r²SCAN+rVV10 gives Ba₅P₈ (space group C2/m) (remark: has imaginary modes) a highest phonon frequency of 452 cm-1 and a highest longitudinal phonon frequency at gamma of 452 cm-1. r²SCAN+rVV10 gives IrTa₂S₆ (space group C2/m) a plasma frequency of 2.29 eV, a rms Fermi velocity of 5.27 ×10⁵ m/s, a resistivity times mean free path of 49.5 ×10⁻¹⁶ Ω m², a lowest plasma frequency of 0.30 eV, a highest plasma frequency of 3.92 eV and a resistivity times mean free path along best axis of 16.9 ×10⁻¹⁶ Ω m². r2SCAN gives Dy3NiSi2 (space group Pnma) a net moment without 4f moments of 0.87 μB per formula unit, a magnetisation without 4f moments of 0.078 T and a spin polarisation at Fermi level percent without 4f moments of 11. r²SCAN+SOC predicts that Y₃O₃S (space group R3̄) (remark: The undoped crystal's own electrons and holes change the coefficient by 10 μV/K or more up to 10¹⁸ per cm³ at 600 K and up to 10¹⁹ at 900 K, and the second set's often at heavier doping and lower temperature too. Those values, of which some even have their sign reversed, hang on the gap, and on giving electrons and holes the same relaxation time. r2SCAN usually makes a gap too narrow. HSE06 gives these bands a gap of 1.39 eV) has a undoped conductivity over relaxation time (a, 600 K) of 0.0020 ×10¹⁸ per Ω m s, a undoped conductivity over relaxation time (a, 900 K) of 0.067 ×10¹⁸ per Ω m s, a undoped conductivity over relaxation time (c, 600 K) of 0.0011 ×10¹⁸ per Ω m s and a undoped conductivity over relaxation time (c, 900 K) of 0.032 ×10¹⁸ per Ω m s. r²SCAN+SOC gives p-type conduction in Fe(C₄H₄N₈)(SCN)₂·2H₂O (space group P1̄) (remark: The undoped crystal's own electrons and holes change the coefficient by 10 μV/K or more up to 10¹⁹ per cm³ at 600 K and up to 10²⁰ at 900 K, and the second set's often at heavier doping and lower temperature too. Those values hang on the gap, and on giving electrons and holes the same relaxation time. r2SCAN usually makes a gap too narrow; The holes are so heavy that they may hop rather than move in bands, which the calculation assumes) a Seebeck coefficient at 300 K (doping 1e+18 per cm³) of 740 μV/K, a Seebeck coefficient at 300 K (doping 1e+19 per cm³) of 542 μV/K, a Seebeck coefficient at 300 K (doping 1e+20 per cm³) of 343 μV/K and a Seebeck coefficient at 300 K (doping 1e+21 per cm³) of 138 μV/K. r2SCAN gives the (100) surface of LiLa2SbO6 (space group P21/c) a surface energy of 1.05 J/m². r²SCAN+rVV10 gives La3Th2As5 (space group I4/mmm) a formation energy of -1.76 eV per atom. HSE06 predicts that IrPaNa₂O₆ (space group C2/m) has a computed least direct gap of 1.16 eV. r²SCAN+rVV10 predicts that Sr2MgBiSb (space group Cmc21) (at 300 K) has a lattice thermal conductivity of 1.8 W/(m K), an isotopically pure lattice thermal conductivity of 1.8 W/(m K), a lattice thermal conductivity in 100 nm grains of 1.3 W/(m K), a lattice thermal diffusivity of 1.6 mm²/s, an isochoric heat capacity of 1.16 MJ/(m³ K) and a heat capacity weighted anharmonic linewidth percent of frequency of 1.6. r2SCAN gives In₃PdY₃Ge₂ (space group P6̄2m) an electrons per atom (filled shells, In 5p) of 2.2, a band centre from the Fermi level (filled shells, In 5p) of -3.52 eV, an electrons per atom (filled shells, Ge 4s) of 1.3, a band centre from the Fermi level (filled shells, Ge 4s) of -9.06 eV, an electrons per atom (filled shells, Ge 4p) of 3.0 and a band centre from the Fermi level (filled shells, Ge 4p) of -3.10 eV. r²SCAN+rVV10 predicts that GeAsP (space group P2₁) (T/K = 600) has a lattice thermal conductivity of 6.9 W/(m K), an isotopically pure lattice thermal conductivity of 7.0 W/(m K), a lattice thermal conductivity in 100 nm grains of 3.5 W/(m K), a lattice thermal diffusivity of 3.8 mm²/s, an isochoric heat capacity of 1.79 MJ/(m³ K) and a heat capacity weighted anharmonic linewidth percent of frequency of 1.3. r²SCAN+SOC predicts that Ta₂FeS₆ (space group Cm) (remark: The undoped crystal's own electrons and holes change the coefficient by 10 μV/K or more up to 10¹⁸ per cm³ at 900 K, and the second set's often at heavier doping and lower temperature too. Those values hang on the gap, and on giving electrons and holes the same relaxation time. r2SCAN usually makes a gap too narrow) has a undoped Seebeck coefficient (900 K) of 31 μV/K. r2SCAN gives Al₃Ga₃N₄As₂ (space group P3m1) a density of states within about 0.4 eV of the Fermi level of 0.109 states/eV per atom. r2SCAN gives Ga (space group Cmcm) a colour CIELAB (L*) of 93, a colour CIELAB (a*) of -1, a colour CIELAB (b*) of -2 and a colour CIELAB (C*) of 2. PBE0 predicts that a Ti–C defect pair (Ti_Si–C_Si) in β-Si₃N₄ has a transition level above valence band (+1/0) of 1.15 eV, a transition level above valence band (0/-1) of 3.72 eV, a transition level above valence band (-1/-2) of 4.57 eV and a transition level above valence band (-2/-3) of 5.29 eV. r2SCAN predicts that Sc2Rh5P2 (space group P4/mmm) has a unscreened plasma energy of free electrons of 3.59 eV, a least unscreened plasma energy over polarisations of 3.39 eV, a lowest plasmon of 18.05 eV, a plasmonic quality −ε1/ε2 at 633 nm of 0.31, a sunlight absorbed by an opaque piece of 40 % and a daylight through a 10 nm film of 22 %. PBEsol predicts that ZnSiPSb (space group Cc) (biaxial ε∥ = +1.5%, (001) plane) has a volume of 22.8 Å³ per atom. PBEsol gives AlCuMg₂S₄ (space group I4̄2m) a bulk modulus of 71 GPa. HSE06 predicts that USe₂O₇ (space group P1̄) has a computed least direct gap of 4.24 eV, a computed band gap with spin-orbit coupling of 3.97 eV and a computed least direct gap with spin-orbit coupling of 3.97 eV. r2SCAN predicts that Cd₂SeO (space group P4̄m2) has an electron effective mass of 0.07 electron masses. r2SCAN predicts that Ni₂ZrLaGe₂ (space group P3̄m1) has a density of states within about 0.2 eV of the Fermi level of 0.517 states/eV per atom. AMSET without the carriers' screening of phonons (r²SCAN's bands fitted to HSE06's, with spin-orbit coupling) predicts that Se5S (space group C2) (temperature: 600, bands: hse06, carriers: holes, doping: 19) has a rate at which polar phonons scatter holes in the pure crystal at 600 K of 41.9 per ps and a Seebeck coefficient with 10¹⁹ holes per cm³ at 600 K by AMSET of 504 μV/K. r2SCAN gives Pd₂YO₄ (space group I4₁/a) an elastic constant (C16) of 30.5 GPa. r2SCAN gives RbFrAt₂O₆ (space group Pm) a distance to the next valence band of 0.59 eV. r²SCAN with HSE06 band edges gives a Ta₂B/AlN(0001̄) Schottky contact (remark: this method failed its lab check) an electron barrier of 1.83 eV and a hole barrier of 3.78 eV. r2SCAN predicts that InZn₅Ti₆ (space group Immm) has a resistivity times mean free path along worst axis of 24.3 ×10⁻¹⁶ Ω m² and a spin polarisation of current of -14 %. SevenNet-0 (machine-learned potential) gives BiCs₂F₆ (space group Fm3̄m) (remark: without LO-TO splitting) a highest zone-center phonon of 444 cm⁻¹. revPBE0 predicts that InAuS₂ (space group P4̄m2) has a computed smallest direct gap of 0.958 eV. r2SCAN gives Pt₂Rh₃Fe₄ (space group C2/m) a nearest neighbours (Fe–Rh) of 2.52 Å, a nearest neighbours (Fe–Fe) of 2.53 Å and a nearest neighbours (Fe–Pt) of 2.60 Å. DD-RSH-CAM with spin-orbit coupling predicts that Ga₅AgSe₈ (space group P4̄2m) has a computed excess of the least direct gap over the band gap by DD-RSH-CAM of 0.16 eV. r2SCAN predicts that BaP2O6 (space group P21/c) (at 600 K) has a frequency below which heat is carried (50%) of 70 cm-1. r²SCAN+U gives SrBiMn2O6 (space group Cm) a log moment slope with log volume of 0.47 and a hydrostatic bulk modulus of 141 GPa.